{"formula": "Be2CaN2", "sg": "I4/mcm", "case": "gap: G0W0, wavelength: 1310, height: 262", "xc": "MPB, on r2SCAN with the gap of G0W0@r2SCAN", "minimum pitch between two waveguides at 1310 nm [nm]": 1974}